compound & symmetry & functional & unit cell volume [Å³] & number of atoms in the cell \\
\hline
BaLuHO2 & P1 & DFT (r2SCAN) & 316.2 & 20 \\